DFT results

compound	symmetry	theory	remark	result
Cu4O	C2/c	r²SCAN	-	unit-cell volume 1776 Å³; number of atoms in the cell 160; volume per atom 11.10 Å³
ZnIr<sub>3</sub>Sc<sub>2</sub>	P-3m1	r²SCAN	-	volume of the conventional unit cell 92.87 Å³; number of atoms in the cell 6
CdCa<sub>3</sub>O<sub>4</sub>	Pmmm	r²SCAN	-	volume of the conventional unit cell 108.4 Å³; number of atoms in the cell 8
S	P3<sub>2</sub>21	rev-vdW-DF2	doubtful: it relaxed to a cell whose proportions differ from the given one's by over 8%	unit cell volume 213.7 Å³; number of atoms in the cell 9
Zn<sub>3</sub>Mo	Pm-3m	rev-vdW-DF2	-	conventional cell volume (4 atoms) 56.75 Å³
LaNiSb2	P4/nmm	r²SCAN	-	unit-cell volume (Z = 2) 197.3 Å³
HfZr6In	Amm2	PET-OMat-S (machine-learned potential)	-	cell volume V (48 atoms) 1099 Å³
AlCu<sub>2</sub>Nb	P4/mmm	PET-OMAD-S (machine-learned potential)	-	unit cell volume (Z = 1) 54.50 Å³
InB6As7	R3	PBEsol+D3	-	unit cell volume (hexagonal axes) 645.3 Å³; number of atoms in the cell 42; volume per atom 15.36 Å³
BaSr2Ti3O9	P4/mmm	MACE-MPA-0 (machine-learned potential)	-	unit cell volume 188.2 Å³; number of atoms in the cell 15
NbTaAsP	Pc	r²SCAN	-	unit cell volume 133.2 Å³; number of atoms in the cell 8
NaIn7Sb7	P-3m1	r2SCAN+rVV10	-	unit-cell volume 1019 Å³; number of atoms in the cell 30